DFT results

Q: What does r²SCAN, averaged at 300 K give for MnLiP (P4/nmm, no. 129)?
A: The mean hole effective mass mh* is 1.05 m0.

Q: What does DFT-r2SCAN give for RbAsF6 (R-3)?
A: The formation enthalpy is -2.6 eV/atom.

Q: What does DFT (LDA) give for TiTa2C3 (Immm, no. 71)?
A: The density of states within about 0.2 eV of the Fermi energy is 0.297 states/eV per atom.

Q: What does DFT-r2SCAN give for FeNiBe3 (Cmcm)?
A: The formation enthalpy is -0.2 eV/atom.

Q: What does vdW-DF-cx, at 0 K, by one route give for Ge5Te4I2 (Cm, no. 8)?
A: The spontaneous polarisation is 32.7 μC cm⁻².

Task: estimate the PBEsol+DMFT at 600 K, paramagnetic result for TiCo2I7 (C2/m, no. 12) (double counting: following, kelvin: 600).
Answer: largest persistent on-site moment along one axis in the paramagnetic DMFT solution 2.9 μB and largest DMFT instantaneous on-site magnetic moment (z component) 2.95 μB

Q: What does DFT-HSE06 give for Mg3P2 (P-4m2, no. 115)?
A: The formation enthalpy is -0.7 eV/atom.
Experiment gives Mg3P2 (Ia-3) a formation enthalpy of -464.6 kJ/mol (298 K, relative to white phosphorus).

Q: What does DFT-PBE give for Mo3ScC4 (P-3m1, no. 164)?
A: The net magnetization is 0.0 μ_B/atom.

Task: estimate the DFT-r2SCAN result for Re2Sc (Fd-3m, no. 227).
Answer: compression modulus 236 GPa

Task: estimate the PET-OMAD-S (machine-learned potential) result for Mo2STe3 (P-6m2, no. 187) (12% unlike-species pairs, P3m1 ordering) (remark: doubtful: it includes the strain energy of another functional's geometry).
Answer: formation enthalpy -0.4 eV/atom

Task: estimate the DFT-PBEsol result for rock salt HfC (+0.5% biaxial strain parallel to (110)).
Answer: cell volume per atom 12 Å^3/atom

Q: What does DFT-HSE06 give for NaInSi2As4 (I-4)?
A: The theoretical direct band gap is 0.89 eV.